trigonal CdGeTeO6 [P312] / DFT (PBEsol) / conventional cell volume (Z = 1) 108.3 Å³ / volume per atom 12.04 Å³
rhombohedral Ag6Cu [R-3] / MACE-MPA-0 (machine-learned potential) / unit cell volume (hexagonal axes, 21 atoms) 362.4 Å³
orthorhombic tin(IV) selenide (SnSe2) [Pbca] / BEEF-vdW (remark: doubtful) / volume of the unit cell 375.4 Å³ / number of formula units Z 4
tetragonal Cu4As [I4/m] / DFT (r2SCAN) / unit-cell volume 125.1 Å³ / number of formula units Z 2